According to r2SCAN, Cu$_{2}$O(SeO$_{4}$) [C2/c, monoclinic] has a maximum on-site magnetic moment of 0.63 μB, a saturation magnetic polarisation J$_{s}$ of 0.00 T and an energy of the lowest non-ferromagnetic order relative to the ferromagnetic state of -14.5 meV per magnetic atom.
At the r2SCAN level, GdIr$_{3}$Si$_{2}$ [P6/mmm, hexagonal] shows a maximum on-site magnetic moment of 7.04 μB, a saturation magnetic polarisation J$_{s}$ of 0.00 T, an abs(P(E$_{F}$)) of 0.0 % and an energy of the lowest non-ferromagnetic order relative to the ferromagnetic state of -2 meV per magnetic atom.